Simulation summary

crystal, functional, vibrational free energy at 50 K [meV atom⁻¹], vibrational free energy at 100 K [meV atom⁻¹], vibrational free energy at 200 K [meV atom⁻¹], vibrational free energy at 298 K [meV atom⁻¹], vibrational free energy at 600 K [meV atom⁻¹], vibrational free energy at 1000 K [meV atom⁻¹]
rhombohedral LaCrO₃, r²SCAN+U, 63, 61, 51, 34, -55, -230